Simulation summary

compound & space group & system & method & remark & surface electron affinity [eV] \\
\hline
Ba$_{2}$NdMoO$_{6}$ & #2 & (1$\bar{1}$1) surface, outermost layer O, subsurface O and O, from the bulk band edges & r²SCAN+U & 4f levels left out & 3.09 \\